Computed values

1. NaLiO in P4/nmm: DFT (r2SCAN) volume of the unit cell (6 atoms) 59.46 Å³
2. Fe₅Co in P2/m: DFT-PBEsol unit cell volume (6 atoms) 65.79 Å³
3. CaCuF₄ in I4/mcm: r2SCAN+rVV10 cell volume V (24 atoms) 294.7 Å³
4. BiNbSe4 in Cm: DFT-PBE unit-cell volume (Z = 2) 339.6 Å³, volume per atom 28.30 Å³
5. NdRhSi in P213: DFT (r2SCAN) unit-cell volume 251.6 Å³, number of atoms in the cell 12
6. In2Al2PSb3 in Pmm2: DFT (r2SCAN) unit-cell volume 236.8 Å³, number of formula units Z 1
7. CsSc₁₃Hf₆S₃₂ in P2/m: r2SCAN+rVV10 conventional cell volume (Z = 1) 1340 Å³
8. Pt₂FeVO₆ in C2/c: PBE+U volume of the conventional unit cell 462.0 Å³, number of formula units Z 4, volume per atom 11.55 Å³
9. Pd₃Sn₂ in Ibam: DFT (r2SCAN) cell volume V 375.0 Å³, number of formula units Z 4, volume per atom 18.75 Å³
10. HfZrTi₆N₈ in Fmmm: DFT (r2SCAN) unit-cell volume (64 atoms) 651.1 Å³
11. Ca₂PdAu in Amm2: DFT-PBEsol unit cell volume (Z = 2) 188.6 Å³
12. CoTi₂Se₄ in C2/m: DFT-PBEsol volume of the conventional unit cell (Z = 2) 241.1 Å³